Within r²SCAN, tetragonal HfNiPd (I4mm, No. 107) is found to have a states at Fermi level with spin-orbit coupling of 0.68 per eV per atom. Within r²SCAN, the 99Ru Mössbauer spectrum of tetragonal Mg2Ru5SnSi2 (P4/mbm, No. 127) is found to have a mean isomer shift against Ru metal of -0.52 mm/s. hexagonal Ba4SrRu3O12 (P63mc, No. 186) was studied in r²SCAN, where its nearest neighbours (Ru–O) equals 1.87 Å, its nearest neighbours (Sr–O) equals 2.36 Å and its nearest neighbours (Ba–O) equals 2.81 Å. Within vdW-DF-cx, monticellite (calcium magnesium orthosilicate) is found to have a formation energy of -3.1 eV/atom. Experimentally, CaMgSiO4 (Pnma) has a formation enthalpy of -2251.3 kJ/mol (monticellite, 298 K).